Calculated properties

PET-MAD-S 1.6 (machine-learned potential) predicts that ordered Cs0.5Rb0.5NaS [P4mm] has a unit cell volume of 173.1 Å³ and a number of atoms in the cell of 6.
PET-OMat-S (machine-learned potential) gives Ag3 Ir1 [Pnnm] a unit cell volume (8 atoms) of 133.5 Å³ and a volume per atom of 16.69 Å³.
HSE06 gives Bi2 O7 Te2 [C2/m] a unit cell volume (Z = 2) of 387.4 Å³ and a volume per atom of 17.61 Å³.
PBE predicts that Sn3PbTe4 [Pm-3m] has a unit cell volume of 267.6 Å³, a number of atoms in the cell of 8 and a volume per atom of 33.44 Å³.
r²SCAN gives Cu1 La3 O1 [Cmcm] a unit cell volume (20 atoms) of 487.2 Å³ and a volume per atom of 24.36 Å³.
r²SCAN gives antiperovskite Li3SH a unit cell volume (Z = 1) of 54.12 Å³.
r²SCAN predicts that Au3 Ba8 [R-3] has a unit cell volume (hexagonal axes, 33 atoms) of 1619 Å³.
r2SCAN+rVV10 predicts that PbSnTe2 [R-3m] has a unit cell volume (hexagonal axes) of 395.6 Å³ and a number of formula units Z of 3.